Simulation summary

| crystal | symmetry | method | result |
|---|---|---|---|
| orthorhombic Ag₂SnSe₂S | Cmc2₁, No. 36 | r²SCAN+rVV10 | volume of the conventional unit cell (24 atoms) 624.7 Å³; volume per atom 26.03 Å³ |
| monoclinic ScMoAs₂₂Te₁₂Se₂₄ | Pm, No. 6 | r²SCAN+rVV10 | volume of the conventional unit cell 1563 Å³; number of formula units Z 1; volume per atom 26.05 Å³ |
| trigonal Zn₆TeS₅ | P31m, No. 157 | PBEsol | volume of the conventional unit cell 246.3 Å³; number of atoms in the cell 12 |
| cubic TiFeNiAl | F4̄3m, No. 216 | EAM (force field) | volume of the conventional unit cell (16 atoms) 222.3 Å³ |
| tetragonal titanium dioxide | I4/m, No. 87 | r2SCAN | volume of the conventional unit cell (Z = 24) 825.8 Å³ |
| tetragonal Ge₃As₆S | P4/mmm, No. 123 | r²SCAN+rVV10 | volume of the conventional unit cell (10 atoms) 202.6 Å³; volume per atom 20.26 Å³ |
| hexagonal ReC₂ | P6₃/mmc, No. 194 | PW91 | volume of the conventional unit cell 58.35 Å³; number of formula units Z 2 |
| cubic Ti₆RuPd | Pm3̄, No. 200 | MS-PBEl | volume of the conventional unit cell 127.0 Å³; number of formula units Z 1 |
| GaAl2BP4 | R3m | r2SCAN | volume of the conventional unit cell (hexagonal axes) 439.2 Å³; number of formula units Z 3; volume per atom 18.30 Å³ |
| orthorhombic ScAl₂ | Cmmm, No. 65 | r2SCAN | volume of the conventional unit cell 216.4 Å³; number of formula units Z 4 |
| orthorhombic AsTe₅ | Cmmm, No. 65 | r²SCAN+rVV10 | volume of the conventional unit cell (Z = 2) 361.6 Å³; volume per atom 30.13 Å³ |
| tetragonal ThTe₅ | P4/nmm, No. 129 | r²SCAN+rVV10 | volume of the conventional unit cell (12 atoms) 401.3 Å³ |
| tetragonal Cs₂AlH₅ | P4/mmm, No. 123 | r2SCAN | volume of the conventional unit cell 159.2 Å³; number of atoms in the cell 8; volume per atom 19.90 Å³ |
| hexagonal CaNi₂Si | P6₃/mmc, No. 194 | r2SCAN | volume of the conventional unit cell (8 atoms) 133.6 Å³ |
| C4H16I4N2O2Pb | P21/c | r²SCAN+rVV10 | volume of the conventional unit cell 791.1 Å³; number of formula units Z 2; volume per atom 13.64 Å³ |
| monoclinic boron phosphate | Pc, No. 7 | r2SCAN | volume of the conventional unit cell (Z = 2) 124.4 Å³; volume per atom 10.37 Å³ |
| rhombohedral CsScTe₂ | R3m, No. 160 | PBEsol | volume of the conventional unit cell (hexagonal axes, 12 atoms) 415.6 Å³ |
| L12 Pt₃Zn | Pm3̄m, No. 221 | PET-OMat-S (machine-learned potential) | volume of the conventional unit cell (Z = 1) 60.59 Å³; volume per atom 15.15 Å³ |
| Sc3Ga2AlN6 | Cm | PET-OMat-S (machine-learned potential) | volume of the conventional unit cell (Z = 2) 303.6 Å³; volume per atom 12.65 Å³ |
| VIr2Te4Se2 | Cm | SevenNet-0 (machine-learned potential) | volume of the conventional unit cell (Z = 2) 426.1 Å³ |
| triclinic RbSbCl₃F | P1, No. 1 | PBEsol | volume of the conventional unit cell (6 atoms) 182.9 Å³ |
| orthorhombic RbTaWO₆ | Imma, No. 74 | r²SCAN+rVV10 | volume of the conventional unit cell 551.9 Å³; number of formula units Z 4; volume per atom 15.33 Å³ |
| rhombohedral Ca₃Pd₇C₂ | R3̄m, No. 166 | r2SCAN | volume of the conventional unit cell (hexagonal axes) 592.6 Å³; number of formula units Z 3 |
| ZrGe2SiO8 | Immm | LDA | volume of the conventional unit cell (48 atoms) 461.3 Å³ |